{"compound": "H4Li2Pd", "space_group": "#139", "method": "DFT (r2SCAN)", "volume [A^3/atom]": 9.4}
{"compound": "CdCu4Pb2Se8Zn", "space_group": "#111", "method": "DFT (r2SCAN)", "formation energy per atom [eV per atom]": -0.40}
{"compound": "α-Al2O3", "system": "complex formed by H in an interstitial position and Al-site La", "method": "PBE0", "pair binding energy (isolated defects minus complex) for La_Al^{•} + H_i^{•} -> (La_Al-H_i)^{••} [eV]": 0.11, "pair binding energy (isolated defects minus complex) for La_Al^{×} + H_i^{•} -> (La_Al-H_i)^{•} [eV]": 0.46, "pair binding energy (isolated defects minus complex) for La_Al^{×} + H_i′ -> (La_Al-H_i)′ [eV]": 0.15}
{"compound": "Cu2NiYZn", "space_group": "#44", "method": "DFT (r2SCAN)", "real part of the dielectric constant at a wavelength of 633 nm": -8.7, "imaginary part of the relative permittivity at 633 nm": 16}
{"compound": "tetragonal PrOCl(001)/tetragonal Cu2ZnGeSe4(001) interface", "method": "r2SCAN+rVV10 with HSE06 band edges", "remark": "4f levels left out", "band offset VBM(PrOCl) − VBM(Cu2ZnGeSe4) [eV]": -2.91, "band offset CBM(PrOCl) − CBM(Cu2ZnGeSe4) [eV]": 2.18}
{"compound": "NbTa4W4", "space_group": "#139", "method": "DFT (r2SCAN)", "formation energy per atom [eV per atom]": -0.06}
{"compound": "La3Pd7Cu2", "space_group": "R-3m", "method": "DFT (r2SCAN)", "average volume of lanthanum atoms by Bader partitioning [Å3]": 21.1, "average volume of palladium atoms by Bader partitioning [Å3]": 19.0, "average volume of copper atoms by Bader partitioning [Å3]": 13.6}
{"compound": "zinc-blende AlAs", "method": "hybrid DFT (HSE06)", "optical permittivity ε_opt": 8.16, "refr. index": 2.86, "Δn": 0.000, "reflectivity below the band gap": 0.232, "clamped-ion polarisability [Å³ per formula unit]": 7.70, "measured": "electronic permittivity 8.2 (zinc-blende), refractive index 3.3 (zincblende, about 540-590 nm where possible)"}